{"formula": "monoclinic CdBe2S3", "sg": "Cc, No. 9", "xc": "PBEsol", "volume of the conventional unit cell (Z = 4) [Å³]": 410.7}